DFT results

With the RPA on formation and cohesion (on r2SCAN's orbitals), we obtain for Mg2PN3 (Cmc21) a cohesive energy by the RPA of 4.45 eV per atom and a formation energy by the RPA of -1.06 eV per atom.